DFT results

orthorhombic BCuRh2 in Cmcm, No. 63 | DFT (r2SCAN) | bulk modulus: 228 GPa
Fm-3m LaBi(100) on P63/mmc GaS(0001) | r2SCAN+rVV10 with HSE06 band edges (remark: this method failed a lab check: a barrier's change between two metals on one substrate) | n-type barrier height: 0.190 eV | p-type barrier height: 2.09 eV